Sc6SbAs2P3 (C2/m); DFT (r2SCAN); distance to the convex hull: 28 meV per atom; cohesive energy (E_coh): 5.09 eV per atom; DOS(E_F): 0.13 per eV per atom; Sommerfeld parameter γ from the bare DOS at E_F: 3.7 mJ/(mol K²); ρ_calc: 4.30 g/cm^3; formation energy with SOC: -1.537 eV per atom
LaRh3In2 (P6/mmm); DFT (r2SCAN); distance to the convex hull: 0.0 meV per atom; cohesive energy (E_coh): 4.84 eV per atom; DOS(E_F): 0.59 per eV per atom; Sommerfeld parameter γ from the bare DOS at E_F: 8.28 mJ/(mol K²); ρ_calc: 9.05 g/cm^3